Simulation summary

Formula  Space group  Functional  Result
MgRu5Al6  Immm  r2SCAN meta-GGA  reflectance (450 nm) 45 %; reflectance (550 nm) 49 %; reflectance (633 nm) 54 %; reflectance (650 nm) 54 %
Ca4Mg2Ag5  Ibam  r2SCAN meta-GGA  plasma frequency 3.36 eV; rms Fermi velocity 4.45 ×10⁵ m/s; resistivity times mean free path 21.3 ×10⁻¹⁶ Ω m²; lowest plasma frequency 3.18 eV; highest plasma frequency 3.53 eV; resistivity times mean free path along best axis 19.8 ×10⁻¹⁶ Ω m²